First-principles data

Compound; Functional; Result
barrier layer of 2 nm TiN whose Σ5(210) grain boundaries are stuffed with chlorine; PBE with saddles; "log10 lifetime (h) 19.8; Cu solution energy 1.90 eV; migration barrier of copper 1.44 eV"
copper alloyed with 0.09% zirconium and having 200 nm grains with Σ5(310) boundaries; PBE activation and segregation energies in a Korhonen-type stress, solute and void model; log10 lifetime (h) 6.40